Mo2FeCsO8 (P-3, No. 147) (at 300 K) was studied in r²SCAN+U, where its median speed (heat carriers along the best direction) equals 1.6 km/s.

La2PSe (Pmmn, No. 59) was studied in r²SCAN+rVV10, where its states at the Fermi level equals 0.34 per eV per atom.

Within DFT-LDA, AgPd2Sn (P4/mmm) is found to have a density of states within about 0.4 eV of the Fermi level of 0.450 states/eV per atom.

HgCs2GeSe4 (I-42m, No. 121) (-1.2% uniaxial strain along [110]) was studied in r2SCAN meta-GGA, where its lowest optical phonon at the zone centre (negative if imaginary) equals 33.42 cm⁻¹, its mean electronic relative permittivity equals 5.096 and its long-wavelength refractive index (mean over directions) equals 2.257.